Computed values

crystal; symmetry; theory; DD-r²SCANH direct–fundamental gap difference E_g,dir − E_g [eV]
Al₂ScYC₂O₂; No. 166; DD-r2SCANH with spin-orbit coupling; 1.24